## PdF2-type NiF2 [Pa-3]
r²SCAN+U results
avg. Bader vol. (Ni): 8.8 Å^3
avg. Bader vol. (F): 10.8 Å^3

## AuTa2S4 [Imm2]
r2SCAN results
avg. Bader vol. (Au): 30.5 Å^3
avg. Bader vol. (Ta): 13.0 Å^3
avg. Bader vol. (S): 22.8 Å^3

## BaMgIrIn2 [P4/mmm]
r2SCAN results
avg. Bader vol. (Ba): 31.0 Å^3
avg. Bader vol. (Mg): 10.1 Å^3
avg. Bader vol. (Ir): 37.8 Å^3
avg. Bader vol. (In): 29.3 Å^3

## Li3Pr2(BO3)3 [P21/c]
r2SCAN results
avg. Bader vol. (Li): 3.1 Å^3
avg. Bader vol. (Pr): 16.4 Å^3
avg. Bader vol. (B): 1.5 Å^3
avg. Bader vol. (O): 14.6 Å^3

## CuAsS2 [R-3]
r2SCAN results
avg. Bader vol. (Cu): 15.3 Å^3
avg. Bader vol. (As): 20.7 Å^3
avg. Bader vol. (S): 24.7 Å^3

## La2Au2In [P4/mbm]
r2SCAN results
avg. Bader vol. (La): 22.7 Å^3
avg. Bader vol. (Au): 28.7 Å^3
avg. Bader vol. (In): 31.1 Å^3

## Mg2Ga2SeS4 [P-3m1]
r²SCAN+rVV10 results
avg. Bader vol. (Mg): 5.6 Å^3
avg. Bader vol. (Ga): 12.9 Å^3
avg. Bader vol. (Se): 32.2 Å^3
avg. Bader vol. (S): 29.0 Å^3

## Rh2(SO4)3 [R-3]
r2SCAN results
avg. Bader vol. (Rh): 11.9 Å^3
avg. Bader vol. (S): 3.5 Å^3
avg. Bader vol. (O): 14.1 Å^3